With r2SCAN+U, we obtain for alpha-VO(TeO$_{3}$) an isochoric heat capacity (50 K) of 16.2 J/(mol K), an isochoric heat capacity (100 K) of 45.0 J/(mol K), an isochoric heat capacity (200 K) of 87.6 J/(mol K), an isochoric heat capacity (298 K) of 111.6 J/(mol K), an isochoric heat capacity (600 K) of 137.4 J/(mol K) and an isochoric heat capacity (1000 K) of 145.2 J/(mol K).

With DFT (r2SCAN), we obtain for hexagonal Co$_{3}$Ru [P-6m2, #187] an isochoric heat capacity (50 K) of 18.4 J/(mol K), an isochoric heat capacity (100 K) of 56.8 J/(mol K), an isochoric heat capacity (200 K) of 85.2 J/(mol K), an isochoric heat capacity (298 K) of 92.8 J/(mol K), an isochoric heat capacity (600 K) of 98.0 J/(mol K) and an isochoric heat capacity (1000 K) of 99.2 J/(mol K).

With DFT (r2SCAN), we obtain for Heusler Cu2TiIn [Fm-3m] an isochoric heat capacity (50 K) of 31.2 J/(mol K), an isochoric heat capacity (100 K) of 67.2 J/(mol K), an isochoric heat capacity (200 K) of 89.2 J/(mol K), an isochoric heat capacity (298 K) of 94.8 J/(mol K), an isochoric heat capacity (600 K) of 98.4 J/(mol K) and an isochoric heat capacity (1000 K) of 99.2 J/(mol K).

With r2SCAN+rVV10, we obtain for triclinic Zn(AsF$_{6}$)$_{2}$ [P-1, #2] an isochoric heat capacity (50 K) of 58 J/(mol K), an isochoric heat capacity (100 K) of 130 J/(mol K), an isochoric heat capacity (200 K) of 234 J/(mol K), an isochoric heat capacity (298 K) of 290 J/(mol K), an isochoric heat capacity (600 K) of 346 J/(mol K) and an isochoric heat capacity (1000 K) of 364 J/(mol K).

With DFT (r2SCAN), we obtain for monoclinic Ca$_{5}$ZnO$_{6}$ [C2/m, #12] an isochoric heat capacity (50 K) of 35 J/(mol K), an isochoric heat capacity (100 K) of 107 J/(mol K), an isochoric heat capacity (200 K) of 210 J/(mol K), an isochoric heat capacity (298 K) of 252 J/(mol K), an isochoric heat capacity (600 K) of 286 J/(mol K) and an isochoric heat capacity (1000 K) of 294 J/(mol K).

With DFT (r2SCAN), we obtain for CuZnRhO4 [Imma] an isochoric heat capacity (50 K) of 14.7 J/(mol K), an isochoric heat capacity (100 K) of 48.3 J/(mol K), an isochoric heat capacity (200 K) of 103.6 J/(mol K), an isochoric heat capacity (298 K) of 133.7 J/(mol K), an isochoric heat capacity (600 K) of 162.4 J/(mol K) and an isochoric heat capacity (1000 K) of 170.1 J/(mol K).

With r2SCAN+rVV10, we obtain for orthorhombic BaZnCl$_{4}$ [Pnna, #52] an isochoric heat capacity (50 K) of 61.2 J/(mol K), an isochoric heat capacity (100 K) of 103.8 J/(mol K), an isochoric heat capacity (200 K) of 133.8 J/(mol K), an isochoric heat capacity (298 K) of 141.6 J/(mol K), an isochoric heat capacity (600 K) of 147.6 J/(mol K) and an isochoric heat capacity (1000 K) of 148.8 J/(mol K).

Calculations on orthorhombic CdBeSe$_{2}$ [Pmc2$_{1}$, #26] with DFT (r2SCAN) yield an isochoric heat capacity (50 K) of 30.0 J/(mol K), an isochoric heat capacity (100 K) of 56.4 J/(mol K), an isochoric heat capacity (200 K) of 80.0 J/(mol K), an isochoric heat capacity (298 K) of 89.2 J/(mol K), an isochoric heat capacity (600 K) of 96.8 J/(mol K) and an isochoric heat capacity (1000 K) of 98.8 J/(mol K).

Calculations on rhombohedral CaPtF$_{6}$ [R-3, #148] with DFT (r2SCAN) yield an isochoric heat capacity (50 K) of 40.8 J/(mol K), an isochoric heat capacity (100 K) of 85.6 J/(mol K), an isochoric heat capacity (200 K) of 138.4 J/(mol K), an isochoric heat capacity (298 K) of 164.0 J/(mol K), an isochoric heat capacity (600 K) of 188.8 J/(mol K) and an isochoric heat capacity (1000 K) of 195.2 J/(mol K).

Calculations on Ru2HfSi [Fm-3m] with DFT (r2SCAN) yield an isochoric heat capacity (50 K) of 16.0 J/(mol K), an isochoric heat capacity (100 K) of 52.0 J/(mol K), an isochoric heat capacity (200 K) of 82.8 J/(mol K), an isochoric heat capacity (298 K) of 91.6 J/(mol K), an isochoric heat capacity (600 K) of 97.6 J/(mol K) and an isochoric heat capacity (1000 K) of 98.8 J/(mol K).

With r2SCAN+rVV10, we obtain for orthorhombic BaAl$_{2}$S$_{4}$ [Cccm, #66] an isochoric heat capacity (50 K) of 39.2 J/(mol K), an isochoric heat capacity (100 K) of 82.6 J/(mol K), an isochoric heat capacity (200 K) of 130.9 J/(mol K), an isochoric heat capacity (298 K) of 151.2 J/(mol K), an isochoric heat capacity (600 K) of 168.0 J/(mol K) and an isochoric heat capacity (1000 K) of 172.2 J/(mol K).

With DFT (r2SCAN), we obtain for Zn4P6ON12 [I-43m] an isochoric heat capacity (50 K) of 32 J/(mol K), an isochoric heat capacity (100 K) of 113 J/(mol K), an isochoric heat capacity (200 K) of 244 J/(mol K), an isochoric heat capacity (298 K) of 338 J/(mol K), an isochoric heat capacity (600 K) of 481 J/(mol K) and an isochoric heat capacity (1000 K) of 536 J/(mol K).

Calculations on orthorhombic VF$_{5}$ [Pnma, #62] with r2SCAN+rVV10 yield an isochoric heat capacity (50 K) of 29.4 J/(mol K), an isochoric heat capacity (100 K) of 59.4 J/(mol K), an isochoric heat capacity (200 K) of 96.0 J/(mol K), an isochoric heat capacity (298 K) of 115.8 J/(mol K), an isochoric heat capacity (600 K) of 138.6 J/(mol K) and an isochoric heat capacity (1000 K) of 145.2 J/(mol K).

With DFT (r2SCAN), we obtain for Bi4MgO9 [P2/c] an isochoric heat capacity (50 K) of 69 J/(mol K), an isochoric heat capacity (100 K) of 141 J/(mol K), an isochoric heat capacity (200 K) of 237 J/(mol K), an isochoric heat capacity (298 K) of 284 J/(mol K), an isochoric heat capacity (600 K) of 330 J/(mol K) and an isochoric heat capacity (1000 K) of 342 J/(mol K).

Calculations on orthorhombic ordered GeSe$_{0.5}$S$_{0.5}$ [Pmc2$_{1}$, #26] with r2SCAN+rVV10 yield an isochoric heat capacity (50 K) of 17.2 J/(mol K), an isochoric heat capacity (100 K) of 32.8 J/(mol K), an isochoric heat capacity (200 K) of 44.0 J/(mol K), an isochoric heat capacity (298 K) of 47.0 J/(mol K), an isochoric heat capacity (600 K) of 49.2 J/(mol K) and an isochoric heat capacity (1000 K) of 49.6 J/(mol K).

With DFT (r2SCAN), we obtain for trigonal BaPt$_{2}$O$_{6}$ [P-31m, #162] an isochoric heat capacity (50 K) of 39.6 J/(mol K), an isochoric heat capacity (100 K) of 78.3 J/(mol K), an isochoric heat capacity (200 K) of 135.9 J/(mol K), an isochoric heat capacity (298 K) of 171.0 J/(mol K), an isochoric heat capacity (600 K) of 207.9 J/(mol K) and an isochoric heat capacity (1000 K) of 218.7 J/(mol K).